First-principles data

ZrAg2Rb2Se4 [C222, no. 21] | HSE06 | unit cell volume (18 atoms) 559.5 Å³
Cu3SF [P-62c, no. 190] | r2SCAN+rVV10 | unit cell volume (10 atoms) 140.8 Å³